First-principles data

Compound; Space group; Method; Result
tetragonal Mo2W7Ge; P4/nmm; DFT-r2SCAN; "volume of the unit cell 314.2 Å³; number of formula units Z 2"
Pd2HfIn; Fm-3m; revPBE+D3; "volume of the unit cell 274.1 Å³; number of formula units Z 4"
rock-salt ScBi; Fm-3m; revPBE; "volume of the unit cell 223.8 Å³; number of formula units Z 4; volume per atom 27.97 Å³"
monoclinic In2HgCu2Se5; Cm; MACE-MPA-0+D3(BJ) (machine-learned potential); "volume of the unit cell 507.4 Å³; number of formula units Z 2"